At the Boltzmann equation in r2SCAN+U level, Hg<sub>2</sub>Ni<sub>3</sub>SbO<sub>8</sub> in P4<sub>3</sub>2<sub>1</sub>2 (temperature: 300) shows a mean fractional phonon linewidth ⟨Γ/ω⟩ at T = 300 K from r²SCAN+U of 2.5 % and a relative coherence contribution to the lattice thermal conductivity at 300 K (r2SCAN+U) of 25 %. At the r2SCAN+rVV10 shifted to the HSE06 gap level, C<sub>10</sub>H<sub>13</sub>Cl<sub>3</sub>CoN<sub>4</sub> in Cc shows an index of refraction for a-polarized light (589 nm) of 1.59, a n(589 nm, E ⊥ ab) of 1.80 and a refractive index n<sub>b</sub> at 589 nm of 1.90. According to r²SCAN, Pd<sub>8</sub>Si<sub>2</sub>As in C2/m has a reflectivity (450 nm) of 49 %, a reflectivity (550 nm) of 54 %, a reflectivity (633 nm) of 53 % and a reflectivity (650 nm) of 54 %. At the r2SCAN+rVV10 level, C2H6N4O4PRb in Fdd2 (at 300 K) shows a median group velocity of heat-carrying phonons of 2.2 km s⁻¹.